First-principles data

BaMgGeS4 (P21/m) / HSE06 / calculated band gap: 2.9 eV
TaPt2Ag (P4/mmm) / HSE06 / calculated band gap: 0.0 eV
HfWN2 (P-6), -0.8% biaxial strain in the (10-10) plane / sX-LDA / calculated band gap: 0.0 eV
LiSr3AlSb2Se2 (P2_1/c) / an optimally tuned hybrid with spin-orbit coupling / calculated band gap: 1.6 eV
BiCrSe2 (R-3m) / r2SCAN+rVV10 / calculated band gap: 0.0 eV
Ba4Sn3O10 (I4/mmm) / r2SCAN / calculated band gap: 2.2 eV
ordered Mg0.25Cd0.25Zn0.5Se (P-42m) / DD-RSH-CAM+SOC / calculated band gap: 2.8 eV
Cs3NaZr2Te3I6 (P6_3/mmc) / r2SCAN+rVV10 / calculated band gap: 0.2 eV
ordered IrRh2Al1.5Ga1.5 (Pmmm) / HSE03+SOC / calculated band gap: 0.0 eV
Li3PS4 (Pmn2_1) / r2SCAN / calculated band gap: 3.2 eV
Ba2CuTaS6 (P-3m1) / HSE06 / calculated band gap: 0.3 eV
In3Se4 (R-3m), sheet, 2 layers / HSE06+D3(BJ) / calculated band gap: 0.0 eV; vs measured: In3Se4 (phase not stated): optical gap = 0.55 eV (approximate, self-doped n-type)